First-principles data

FePt<sub>2</sub>Ni [P4/mmm, tetragonal]
functional: GGA-PBEsol
conventional cell volume: 52.70 Å³
number of formula units Z: 1

Na4Zr2Si3O12 [R-3c]
functional: r2SCAN meta-GGA
unit cell volume (hexagonal axes): 1620 Å³
number of atoms in the cell: 126
volume per atom: 12.86 Å³

Ba<sub>2</sub>AlNbO<sub>6</sub> (barium aluminum niobate) [Fm-3m, cubic]
functional: SevenNet-0+D3(BJ) (machine-learned potential)
cell volume (Z = 4): 516.5 Å³

FeCrAsO5 [C2/c]
functional: PBE+U
unit cell volume: 395.2 Å³
number of formula units Z: 4

PbTaO<sub>3</sub>F [P2<sub>1</sub>/c, monoclinic]
functional: r2SCAN meta-GGA
unit-cell volume (Z = 8): 721.9 Å³

PX-phase PTO
functional: GGA-PBEsol
cell volume (40 atoms): 578.9 Å³

PtIrCu2 [Fm-3m]
functional: TM
unit-cell volume (Z = 4): 207.1 Å³
volume per atom: 12.95 Å³

monoclinic HfMoW2O10 [Cm, #8]
functional: MACE-MPA-0 (machine-learned potential)
volume of the conventional unit cell (28 atoms): 407.6 Å³

TaVAsP [Imm2, orthorhombic]
functional: DFT-LDA
conventional cell volume (Z = 2): 117.8 Å³
volume per atom: 14.72 Å³

ZrI<sub>2</sub> (zirconium diiodide) [Pmn2<sub>1</sub>, orthorhombic]
functional: r2SCAN+rVV10
unit cell volume: 386.0 Å³
number of formula units Z: 4
volume per atom: 32.17 Å³

KGeSb [P3m1, trigonal]
functional: DFT-LDA
conventional cell volume: 89.01 Å³
number of formula units Z: 1
volume per atom: 29.67 Å³

Na<sub>2</sub>YCdF<sub>8</sub> [Pmmm, orthorhombic]
functional: r2SCAN meta-GGA
unit-cell volume (12 atoms): 154.8 Å³
volume per atom: 12.90 Å³

ordered Zn<sub>0.5</sub>Cd<sub>0.5</sub>Te [P-4m2, tetragonal]
functional: DFT-LDA
unit cell volume: 119.9 Å³
number of atoms in the cell: 4

Pb<sub>2</sub>HgB<sub>2</sub>O<sub>6</sub> [R-3m, rhombohedral]
functional: MACE-MPA-0 (machine-learned potential)
unit cell volume (hexagonal axes): 463.7 Å³
number of atoms in the cell: 33
volume per atom: 14.05 Å³

PdCo [R-3m, rhombohedral]
functional: revPBE
remark: not the ground state
conventional cell volume (hexagonal axes): 82.21 Å³
number of formula units Z: 3

Ni3AgAl6 [P-3m1]
functional: MACE-MPA-0 (machine-learned potential)
cell volume: 296.7 Å³
number of atoms in the cell: 20

LuScTi4Co6 [I4/mmm]
functional: GGA-PBEsol
cell volume: 326.8 Å³
number of atoms in the cell: 24
volume per atom: 13.62 Å³

TiMnCo4Ge2 [I41/amd]
functional: r2SCAN meta-GGA
cell volume (Z = 4): 380.5 Å³
volume per atom: 11.89 Å³

BaNi<sub>2</sub>As<sub>2</sub> [P-3m1, trigonal]
functional: GGA-PBEsol
cell volume: 99.51 Å³
number of atoms in the cell: 5

LiCuF4 [I41md]
functional: r2SCAN meta-GGA
unit cell volume: 242.4 Å³
number of formula units Z: 4
volume per atom: 10.10 Å³

PVS<sub>4</sub> [C2/m, monoclinic]
functional: rVV10
unit cell volume (24 atoms): 487.3 Å³

ZrCuAl [P-6m2]
functional: GGA-PBEsol
volume of the unit cell: 99.03 Å³
number of formula units Z: 2
volume per atom: 16.50 Å³

HfZr3O8 [Cmmm]
functional: MACE-MPA-0+D3(BJ) (machine-learned potential)
unit cell volume: 312.0 Å³
number of atoms in the cell: 24

pyrolusite (manganese dioxide)
functional: GGA-PBEsol
unit cell volume (Z = 2): 54.22 Å³